DFT results

TaNb6In (Pm-3)
functional: r2SCAN meta-GGA
volume of the unit cell: 148.0 Å³
number of formula units Z: 1
volume per atom: 18.50 Å³

Hg2 Mg1 Te4 Zn1 (I-4)
functional: MACE-MPA-0 (machine-learned potential)
unit cell volume: 552.5 Å³
number of formula units Z: 2

MnC6O2N6H8 (C2/m)
functional: r²SCAN+rVV10
conventional cell volume: 503.2 Å³
number of atoms in the cell: 46
volume per atom: 10.94 Å³

Ca2MgSe3 (P-3m1)
functional: DFT-LDA
cell volume V (6 atoms): 138.8 Å³

FeB-type TiSi (Pnma)
functional: DFT (PBE)
cell volume V (8 atoms): 119.3 Å³
volume per atom: 14.91 Å³

Ag1 B1 O2 (P2_1/c)
functional: r²SCAN+rVV10
unit cell volume (Z = 4): 197.1 Å³

Ba1 Cd1 Pt4 (F-43m)
functional: optB86b-vdW
volume of the conventional unit cell (24 atoms): 469.1 Å³

Co1 Fe1 Ni1 Pd1 (P4mm)
functional: EAM (force field)
volume of the unit cell (4 atoms): 48.83 Å³

Ac1 As1 (Fm-3m)
functional: r²SCAN+rVV10
unit cell volume (8 atoms): 264.2 Å³
volume per atom: 33.03 Å³

Al5GaS6 (Cm)
functional: r²SCAN+D3(BJ)
unit cell volume (Z = 2): 524.5 Å³

Na3 O13 W4 (I4/mmm)
functional: r²SCAN+U
volume of the unit cell: 484.0 Å³
number of atoms in the cell: 40

AlBP2 (Cm)
functional: DFT-LDA
cell volume: 366.6 Å³
number of formula units Z: 6